Q: What does r2SCAN give for Sr₃Nb₂O₈ (R3̄m)?
A: The unit cell volume (hexagonal axes) is 611.3 Å³ and the number of atoms in the cell is 39.